DFT results

ThOBr2 in R3m
functional: vdW-DF-cx
volume: 25.1 Å³/atom

orthorhombic SrMgPdZn2 in Imm2
functional: r2SCAN meta-GGA
colour CIELAB (L*): 90
colour CIELAB (a*): -2
colour CIELAB (b*): 8
colour CIELAB (C*): 9

monoclinic FrH5I2O6F4 in P2_1/c
functional: r2SCAN meta-GGA
energy of formation: -1.23 eV/atom

TaN (100) [Fm-3m] with a Nb3S4 (10-10) [P6_3/m] overlayer
functional: r2SCAN+rVV10
work of separation: 1.82 J/m²
shortest distance across: 2.17 Å
contact potential: 0.516 eV

orthorhombic RbKS in Pnma, interstitial H
functional: r2SCAN+rVV10 with HSE06 band edges
transition level above valence band (+1/0): 1.99 eV
transition level below conduction band (+1/0): 1.42 eV

Li2Zn3Ti6O16 in P21
functional: HSE06 hybrid DFT
remark: with a line 84% as strong at 521 cm⁻¹
frequency of the strongest infrared line in HSE06: 542 cm⁻¹

rhombohedral KLi3AgNBr2 in R3m
functional: HSE06 hybrid DFT
remark: doubtful: it includes the strain energy of another functional's geometry
energy of mixing from KLi4NBr2 and KAg4NBr2 in the R-3m structure: -41.59 meV/atom

LiTlSSe in C2
functional: HSE06 hybrid DFT
calculated widest gap near the Fermi level: 1.855 eV
calculated gap between filled and empty levels: 1.855 eV

tetragonal ScPd2Sb in I4/mmm
functional: HISS
density of states within about 0.2 eV of the Fermi level: 0.114 states/eV per atom

orthorhombic Sc6PdC4 in Cmcm
functional: r2SCAN meta-GGA
permittivity at 633 nm (ε1): 6.4
permittivity at 633 nm (ε2): 18

triclinic Li2PbPaCl8 in P-1
functional: r2SCAN+rVV10
site moments (Pa): 0.92 μB

orthorhombic Ag2SnSe3 in Imm2, Sb at the Sn position, under the most favorable growth conditions for the defect
functional: r2SCAN+rVV10 with HSE06 band edges
formation energy with Fermi level in mid gap: 0.53 eV

monoclinic CoTaO4 in P2/c
functional: r2SCAN+U
electron density of states mass: 5.9 m_e
effective density of conduction states at 300 K: 3.6e+20 per cm³
distance to the next conduction band: 0.00 eV
hole mass: 2.2 m_e
hole density of states mass: 2.2 m_e
effective density of valence states at 300 K: 8.2e+19 per cm³

orthorhombic Nb2CSi in Imm2
functional: PET-MAD-S 1.6 (machine-learned potential)
shear modulus (Hill average): 111.2 GPa
Young's modulus (Hill average): 284.1 GPa
Poisson's ratio (Hill average): 0.277
longitudinal speed of sound in a polycrystal: 7.132 km/s
transverse speed of sound in a polycrystal: 3.959 km/s
elastic Debye temperature: 555.2 K

tetragonal MnAgZn2 in P4/mmm
functional: r2SCAN meta-GGA
energy of formation: -0.06 eV/atom

orthorhombic CaTi2O2(PO4)2 in Fdd2
functional: r2SCAN meta-GGA
remark: signs depend on the cell's orientation
Pockels coefficient (r33): -17.4 pm/V
Pockels coefficient (r51): -14.8 pm/V
Pockels coefficient (r13): -9.28 pm/V
Pockels coefficient (r23): -2.83 pm/V
Pockels coefficient (r42): -0.26 pm/V